At the r²SCAN level, WPt5 (space group Cmmm) shows a Vzz(W) of 1.39 ×10²¹ V/m².
At the r2SCAN+rVV10 level, BaSrMgAsP (space group Cmc21) shows a Vzz(Ba) of 11.0 ×10²¹ V/m², a Ba quadrupolar asymmetry parameter ηQ of 0.69, a magnitude of the Ba quadrupole coupling constant of 62.7 MHz, a highest nuclear quadrupole resonance frequency of barium of 33.7 MHz, a Vzz(Sr) of 6.07 ×10²¹ V/m² and a Sr quadrupolar asymmetry parameter ηQ of 0.40.
At the r²SCAN level, V3Ag (space group Cmmm) shows a Vzz(Ag) of 4.77 ×10²¹ V/m² and an Ag quadrupolar asymmetry parameter ηQ of 0.27.
At the r²SCAN level, Ni2RhSb (space group I-4m2) shows a Vzz(Rh) of 2.48 ×10²¹ V/m², a Rh quadrupolar asymmetry parameter ηQ of 0.00, a Vzz(Sb) of -4.28 ×10²¹ V/m², a Sb quadrupolar asymmetry parameter ηQ of 0.00, a magnitude of the Sb quadrupole coupling constant of 56.2 MHz and a highest nuclear quadrupole resonance frequency of antimony of 16.9 MHz.
At the r²SCAN level, V6IrSn (space group Pm-3) shows a Vzz(V) of 2.57 ×10²¹ V/m², a V quadrupolar asymmetry parameter ηQ of 0.87, a magnitude of the V quadrupole coupling constant of 3.24 MHz, a highest nuclear quadrupole resonance frequency of vanadium of 0.637 MHz, a Vzz(Ir) of 0.00 ×10²¹ V/m² and a Vzz(Sn) of 0.00 ×10²¹ V/m².
According to r2SCAN+rVV10, K3TlIn2I6 (space group C2/m) has a Vzz(Tl) of -0.194 ×10²¹ V/m², a Tl quadrupolar asymmetry parameter ηQ of 0.17, a Vzz(In) of -0.056 ×10²¹ V/m², an In quadrupolar asymmetry parameter ηQ of 0.20, a magnitude of the In quadrupole coupling constant of 1.04 MHz and a highest nuclear quadrupole resonance frequency of indium of 0.173 MHz.
According to r2SCAN+U, Li2USnCl8 (space group P-1) has a Vzz(Li) of 0.068 ×10²¹ V/m², a Li quadrupolar asymmetry parameter ηQ of 0.24, a magnitude of the Li quadrupole coupling constant of 0.066 MHz, a highest nuclear quadrupole resonance frequency of lithium of 0.033 MHz, a Vzz(Sn) of -9.38 ×10²¹ V/m² and a Sn quadrupolar asymmetry parameter ηQ of 0.55.
According to r2SCAN+rVV10, C11H11ClN2O4 (space group P21) has a Vzz(Cl) of 34.7 ×10²¹ V/m², a Cl quadrupolar asymmetry parameter ηQ of 0.13, a magnitude of the Cl quadrupole coupling constant of 68.6 MHz and a highest nuclear quadrupole resonance frequency of chlorine of 34.4 MHz.
According to r2SCAN+rVV10, MgPuBr6 (space group P-31m) has a Vzz(Mg) of -0.42 ×10²¹ V/m², a Mg quadrupolar asymmetry parameter ηQ of 0.00, a magnitude of the Mg quadrupole coupling constant of 2.02 MHz, a highest nuclear quadrupole resonance frequency of magnesium of 0.606 MHz, a Vzz(Br) of -15.3 ×10²¹ V/m² and a Br quadrupolar asymmetry parameter ηQ of 0.72.
At the r²SCAN level, ScZr2Mn9 (space group C2) shows a Vzz(Sc) of 1.00 ×10²¹ V/m², a Sc quadrupolar asymmetry parameter ηQ of 0.55, a magnitude of the Sc quadrupole coupling constant of 5.33 MHz, a highest nuclear quadrupole resonance frequency of scandium of 1.11 MHz, a Vzz(Zr) of 3.64 ×10²¹ V/m² and a Zr quadrupolar asymmetry parameter ηQ of 0.86.
According to r2SCAN+rVV10, C8H4F6N4Zn (space group P64) has a Vzz(Zn) of 4.89 ×10²¹ V/m², a Zn quadrupolar asymmetry parameter ηQ of 0.58, a magnitude of the Zn quadrupole coupling constant of 14.4 MHz and a highest nuclear quadrupole resonance frequency of zinc of 4.09 MHz.
According to r²SCAN, CoIrPt14 (space group Amm2) has a Vzz(Co) of 1.71 ×10²¹ V/m², a magnitude of the Co quadrupole coupling constant of 17.4 MHz and a highest nuclear quadrupole resonance frequency of cobalt of 3.46 MHz.